Simulation summary

Ag2HgI4 in I-4, #82
functional: DFT-r2SCAN
net magnetic moment: 0.00 μB per formula unit